{"compound": "Cs2Co2O5", "space_group": "Cmcm", "method": "r2SCAN+U", "maximum local magnetic moment [μ_B]": 2.80, "magnetization [T]": 0.00, "FM stabilisation energy against the most favourable competing order [meV per magnetic atom]": -455.4}
{"compound": "MgCoO2", "space_group": "Fd-3m", "method": "r2SCAN+U", "maximum local magnetic moment [μ_B]": 2.62, "magnetization [T]": 0.92, "FM stabilisation energy against the most favourable competing order [meV per magnetic atom]": 2}
{"compound": "CuFe2F8", "space_group": "C2/m", "method": "r2SCAN+U", "maximum local magnetic moment [μ_B]": 4.04, "magnetization [T]": 0.00, "FM stabilisation energy against the most favourable competing order [meV per magnetic atom]": -4}
{"compound": "HeCo2F6", "space_group": "C2", "method": "r2SCAN+U", "maximum local magnetic moment [μ_B]": 3.09, "magnetization [T]": 0.00, "FM stabilisation energy against the most favourable competing order [meV per magnetic atom]": -193}
{"compound": "InCrO2", "space_group": "R-3m", "method": "r2SCAN+U", "maximum local magnetic moment [μ_B]": 2.44, "magnetization [T]": 0.00, "abs(P(EF)) [%]": 0.0, "FM stabilisation energy against the most favourable competing order [meV per magnetic atom]": -7}
{"compound": "LaRu2P", "space_group": "Cmcm", "method": "DFT-r2SCAN", "remark": "the magnetic order is undecided", "maximum local magnetic moment [μ_B]": 0.32, "FM stabilisation energy against the most favourable competing order [meV per magnetic atom]": -4}
{"compound": "GdCo2NiB2", "space_group": "Cmmm", "method": "DFT-r2SCAN", "remark": "the magnetic order is undecided", "maximum local magnetic moment [μ_B]": 7.05, "magnetization [T]": 1.26, "abs(P(EF)) [%]": 19}
{"compound": "Mn3(PO4)2", "space_group": "R-3m", "method": "r2SCAN+U", "maximum local magnetic moment [μ_B]": 4.24, "magnetization [T]": 0.00, "FM stabilisation energy against the most favourable competing order [meV per magnetic atom]": -34.5}
{"compound": "Sr3PuN4", "space_group": "Fmm2", "method": "DFT-r2SCAN", "maximum local magnetic moment [μ_B]": 2.10, "magnetization [T]": 0.17, "FM stabilisation energy against the most favourable competing order [meV per magnetic atom]": 2}
{"compound": "V2O3F", "space_group": "Amm2", "method": "r2SCAN+U", "maximum local magnetic moment [μ_B]": 1.46, "magnetization [T]": 0.56, "FM stabilisation energy against the most favourable competing order [meV per magnetic atom]": 19.9}
{"compound": "GdCoOsH6", "space_group": "R3m", "method": "DFT-r2SCAN", "maximum local magnetic moment [μ_B]": 6.92, "magnetization [T]": 0.00, "FM stabilisation energy against the most favourable competing order [meV per magnetic atom]": -3.7}
{"compound": "Ca3Ni4O8", "space_group": "R-3m", "method": "r2SCAN+U", "maximum local magnetic moment [μ_B]": 1.70, "magnetization [T]": 0.00, "FM stabilisation energy against the most favourable competing order [meV per magnetic atom]": -1}
{"compound": "CaVMoO6", "space_group": "Cm", "method": "DFT-r2SCAN", "maximum local magnetic moment [μ_B]": 0.47, "magnetization [T]": 0.10}
{"compound": "RbTcClF4", "space_group": "Ima2", "method": "DFT-r2SCAN", "maximum local magnetic moment [μ_B]": 1.64, "magnetization [T]": 0.00, "FM stabilisation energy against the most favourable competing order [meV per magnetic atom]": -8}
{"compound": "hexagonal NiSe", "space_group": "P63/mmc", "method": "r2SCAN+rVV10", "maximum local magnetic moment [μ_B]": 1.12, "magnetization [T]": 0.00, "FM stabilisation energy against the most favourable competing order [meV per magnetic atom]": -161}
{"compound": "CuCrO4", "space_group": "C2/c", "method": "r2SCAN+U", "maximum local magnetic moment [μ_B]": 0.61, "magnetization [T]": 0.00, "FM stabilisation energy against the most favourable competing order [meV per magnetic atom]": -0.6}